Computed values

Y6BiAs3Se2 [C2/m] / r²SCAN+rVV10 / average atomic basin volume of yttrium from Bader analysis: 16.0 Å^3 / average atomic basin volume of bismuth from Bader analysis: 40.2 Å^3 / average atomic basin volume of arsenic from Bader analysis: 33.6 Å^3 / average atomic basin volume of selenium from Bader analysis: 33.3 Å^3
PdPt6In [P4/mmm] / r²SCAN / average atomic basin volume of palladium from Bader analysis: 13.7 Å^3 / average atomic basin volume of platinum from Bader analysis: 16.5 Å^3 / average atomic basin volume of indium from Bader analysis: 12.5 Å^3